First-principles data

Within TM, Mn4Fe2GeSi [P-4m2] (-3.6% (001) biaxial strain, out-of-plane dimension fixed) is found to have a magnetic moment per atom of 0.51 Bohr magnetons per atom. Within hybrid DFT (HSE06), CrHfNbO6 [P42nm] is found to have a high-frequency dielectric constant ε∞ of 4.94, a refractive index of 2.22, a birefringence magnitude of 0.137, a normal-incidence reflectance below the band gap of 0.144 and an electronic part of the polarisability (αel) of 14.0 Å³ per formula unit. Pb2CuO2Cl2 [I4/mmm] was studied in r2SCAN+rVV10 shifted to the HSE06 gap, where its long-wavelength index of refraction equals 2.37, its high-frequency dielectric constant ε∞ equals 5.60, its real refractive index (589 nm) equals 2.52, its zero-frequency electronic birefringence Δn(0) equals 0.260, its Δn(589 nm) equals 0.391 and its direct absorption edge (α = 1 μm⁻¹) equals 2.86 eV. Within DFT (r2SCAN), ZrTi4Ga2 [Cmmm] (remark: The state that began with all its spins parallel has lost its moments, and lies 21 meV per spin above this order in r2SCAN, which is far less than parallel spins do in the model. So its spins don't follow the model, and none of these values can be relied on) is found to have an AFM ordering temperature (TN) of 249 K, a magnetic ordering temperature in the mean-field approximation of 397 K, a spin wave (SW) bandwidth WSW of 430 meV, a maximum magnon velocity of 53 km/s and a lowest magnon propagation speed of 41 km/s. Mg2Pd5Si [Pbam] was studied in DFT (r2SCAN), where its small-sphere absorption in water over the 400–700 nm range equals 19 μm²/μm³ and its small-sphere absorption in water over the 700–1350 nm range equals 3.4 μm²/μm³. Mg3PdGa3 [C2/m] was studied in DFT (r2SCAN), where its reflectivity for light of wavelength 450 nm equals 71 %, its reflectivity for light of wavelength 550 nm equals 69 %, its reflectivity for light of wavelength 633 nm equals 70 % and its reflectivity for light of wavelength 650 nm equals 71 %. GdNi2Hg [Pmma] was studied in DFT (r2SCAN), where its magnetic moment per atom equals 0.00 Bohr magnetons per atom. Within r2SCAN+U, CuCrTeO6 [P42nm] is found to have a magnitude of the Cr quadrupole coupling constant of 3.35 MHz, a highest-frequency Cr NQR line of 1.72 MHz, a principal EFG component Vzz at the Te site of -2.13 ×10²¹ V/m² and an electric field gradient asymmetry η at the tellurium nucleus of 0.76. Within r2SCAN+DMFT at 600 K with no U on the anions, KSbO3-type Bi3Ir3O11 (double counting: following, bands: r2scan, kelvin: 600) is found to have a proportion of states on the magnetic ions at the poorer edge of the DMFT band gap, defined as 0 if the gap is absent or set by a broad band of 0.00 %. Within DFT (r2SCAN), Na2LiMnAs2 [Ibam] is found to have a Drude plasma energy ħΩ_p of 1.85 eV, a root mean square (RMS) electron velocity on the Fermi surface of 3.48 ×10⁵ m/s, a ρ0λ product of 54.6 ×10⁻¹⁶ Ω m², a minimum plasma energy ħω_p of 1.47 eV, a max. plasma freq. of 2.13 eV and a figure of merit ρλ along the optimal transport axis of 42.2 ×10⁻¹⁶ Ω m². Within r2SCAN + spin-orbit coupling, ZrPdSn [F-43m] (remark: The undoped crystal's own electrons and holes change the coefficient by 10 μV/K or more up to 10¹⁹ per cm³ at 600 K and up to 10²⁰ at 900 K, and the second set's often at heavier doping and lower temperature too. Those values, of which some even have their sign reversed, hang on the gap, and on giving electrons and holes the same relaxation time. HSE06 gives these bands a gap of 0.63 eV) is found to have a number density of carriers of each sign without doping at 300 K of 1.8e+15 per cm³, a number density of carriers of each sign without doping at 600 K of 9.3e+17 per cm³ and a number density of carriers of each sign without doping at 900 K of 9.7e+18 per cm³. Within DFT (r2SCAN), apatite-type NaSr3Gd(PO4)3F (remark: without LO-TO splitting) is found to have a highest phonon wavenumber at q = 0 (without LO–TO splitting) of 1131 cm-1. The (114) surface of Mg7In [I4/mmm] (ending in Mg7In over Mg7In) was studied in DFT (r2SCAN), where its workfunction equals 3.86 eV. K2YInCl6 [R3] was studied in r2SCAN+rVV10, where its K/μ equals 4.11, its vl equals 2.98 km/s, its transverse sound velocity equals 1.28 km/s, its average sound speed v_avg equals 1.44 km/s, its θD equals 135 K and its amorphous limit of the lattice thermal conductivity equals 0.30 W/m·K. Within r2SCAN+U shifted to the HSE06 gap, InVMo2O8 [P-3m1] is found to have a long-wavelength index of refraction of 2.05, a high-frequency dielectric constant ε∞ of 4.19, a real refractive index (589 nm) of 2.13, a zero-frequency electronic birefringence Δn(0) of 0.014, a Δn(589 nm) of 0.037 and a reciprocal dispersive power of 16. Within r2SCAN+U, K2WF6 [C2/m] is found to have a mean local plus induced spin moment per W atom of 2 Bohr magnetons.